First-principles data

Nd2MgGe2 (P4/mbm) by r²SCAN → product of λ and the phonons' mean square energy in r2SCAN 78 meV², logarithmic mean energy of the phonons that couple in r2SCAN 15.5 meV
AuSeCl (P-1), lattice fixed to that of AuSCl by rVV10 → lowest optical phonon at the zone centre (negative if imaginary) 45.11 cm⁻¹
Cr3NiN (P-4m2) by OFR2 → formation energy -0.13 eV per atom
Zr3Rh2AuAl3 (P-62m) by r²SCAN → states at the Fermi level per eV per atom of its element (Zr 4d) 0.29, states at the Fermi level per eV per atom of its element (Rh 4d) 0.24, states at the Fermi level per eV per atom of its element (Au 5d) 0.034, states at the Fermi level per eV per atom of its element (Al 3p) 0.13
Sr2PtHfO6 (C2/m) by HSE → computed least direct gap 3.57 eV, computed band gap with spin-orbit coupling 3.44 eV, computed least direct gap with spin-orbit coupling 3.51 eV
TlSe-type InGaSe2 (I4/mcm), +2.4% uniaxial strain along [110] by DFT-LDA → energy relative to the unstrained cell 1.779 meV/atom, uniaxial stress, positive in tension 0.965 GPa
NaPuSeS (R3m) by r²SCAN → field gradient Vzz (Na) -0.062 ×10²¹ V/m², field gradient's asymmetry (Na) 0.19, quadrupole coupling size (Na) 0.155 MHz, highest NQR line (Na) 0.078 MHz, field gradient Vzz (Se) -2.17 ×10²¹ V/m², field gradient's asymmetry (Se) 0.77
CaRhSn2 (Cmcm), 119Sn nuclear gamma resonance (NGR) spectrum by r²SCAN → isomer shift against CaSnO3 or SnO2 (Sn) 1.84 mm/s, quadrupole splitting (Sn) -1.20 mm/s, field gradient Vzz (Sn) 14.3 ×10²¹ V/m², field gradient's asymmetry (Sn) 0.31